Computed values

AgZn2InS4 (No. 121) by r2SCAN + spin-orbit coupling -> intrinsic Saa(900 K) -567 μV K⁻¹, undoped c-axis Seebeck coefficient at 900 K -605 μV K⁻¹